Nb5Ir4Zn (P4/mmm) by r2SCAN => mean interband ε2 from 800 to 2500 nm 31